Simulation summary

perturbation theory (r2SCAN) run on CsBiUO6 [Imma], temperature: 900, bands: hse06, carriers: electrons, doping: 19 finished: AMSET input high-frequency relative permittivity = 4.7